Simulation summary

Mn4ZrB2 (#65) was studied in r2SCAN, where its ρλ along the worst axis equals 64.9 ×10⁻¹⁶ Ω m².
ErFe2Si2 (I4/mmm) was studied in r2SCAN, where its ρλ along the worst axis equals 25.2 ×10⁻¹⁶ Ω m² and its degree of transport spin polarisation equals 85 %.